1. CsBeAs (space group C2/m): GGA-PBEsol unit cell volume (Z = 4) 335.3 Å³
2. normal spinel Al2MgO4: r2SCAN0 unit cell volume 518.0 Å³, number of formula units Z 8
3. Cu2TaTi (space group Pmmm): PET-OMat-S (machine-learned potential) cell volume V 58.75 Å³, number of formula units Z 1, volume per atom 14.69 Å³
4. GaMg2BiO6 (space group R3): HSE06 hybrid DFT volume of the conventional unit cell (hexagonal axes, Z = 3) 329.4 Å³
5. GaAlAu2S4 (space group I222): r2SCAN+D3(BJ) unit cell volume 341.4 Å³, number of formula units Z 2
6. In2Au3AgY6 (space group I4mm): SevenNet-0 (machine-learned potential) unit cell volume (24 atoms) 597.5 Å³
7. ordered Hf0.25Ti0.75O2 (space group P422): rVV10 cell volume V 122.8 Å³, number of atoms in the cell 12
8. WTa3As4 (space group Pm): MACE-MPA-0 (machine-learned potential) unit cell volume (Z = 1) 137.8 Å³, volume per atom 17.22 Å³